Simulation summary

1. Ba2HfTiO6 (P4mm), Hf vacancy: r2SCAN with HSE06 band edges (remark: further charges may be stable) transition level above valence band (+2/+1) 0.39 eV, transition level below conduction band (+2/+1) 3.67 eV, transition level above valence band (+1/0) 0.99 eV, transition level below conduction band (+1/0) 3.07 eV, transition level above valence band (0/-4) 1.12 eV, transition level below conduction band (0/-4) 2.93 eV
2. Mo1 S1 Se1 (P-3m1), Ni_{Mo} defect, at the defect's most favorable μ limit: r2SCAN+rVV10 with HSE06 band edges (remark: further charges may be stable) formation energy with Fermi level at valence band top (charge +2) 3.19 eV, formation energy with Fermi level at valence band top (charge +1) 2.62 eV, formation energy with Fermi level at valence band top (charge 0) 2.67 eV, formation energy with Fermi level at valence band top (charge -1) 3.20 eV, formation energy with Fermi level at valence band top (charge -2) 4.21 eV, formation energy with Fermi level at valence band top (charge -3) 5.74 eV
3. Ni3ZnAl6 (P-3m1): GGA-PBEsol shear modulus 85 GPa, Young's modulus 209 GPa
4. K2NaYI6 (R3): GGA-PBEsol lowest optical phonon at the zone centre (negative if imaginary) 27.19 cm⁻¹, mean electronic relative permittivity 3.544, long-wavelength refractive index (mean over directions) 1.883, birefringence (extraordinary less ordinary index) 0.013
5. Al1 Br4 Na1 (Pnma): r2SCAN+rVV10 energy above hull 0.0 meV/atom, cohesive energy 3.27 eV/atom, density 3.31 g/cm³
6. Co1 F6 Pt1 (R-3), temperature: 300 K: r2SCAN+U cubic forces at classical thermal displacements percent of harmonic 17, four phonon percent of heat carrying phonons scattering 8, tunnelling percent of conductivity 3
7. Fe6 Pd1 Rh1 (Cmmm): r²SCAN mean Bader charge (Fe) 0.27 e, mean Bader charge (Rh) -0.83 e, mean Bader charge (Pd) -0.81 e
8. Ba1 F8 Sn2 Zn1 (P-1): r2SCAN+rVV10 energy above hull 74 meV/atom, cohesive energy 4.38 eV/atom, density 5.35 g/cm³, formation energy with spin-orbit coupling -2.883 eV/atom
9. Al2 Sc1 Si1 (I-4m2): TPSS volume 16.3 Å³ per atom
10. Ca1 Lu4 Na1 O8 Rb1 (P21/m): r²SCAN bulk modulus 75 GPa
11. In4 Mg1 P4 Te1 (R3m): DD-r2SCANH with spin-orbit coupling calculated band gap 1.33 eV
12. Bi2AsTe (R-3m): r2SCAN+rVV10 density 8.66 g/cm³, energy above competing phases 100 meV/atom, cohesive energy 2.69 eV/atom, states at Fermi level 0.75 per eV per atom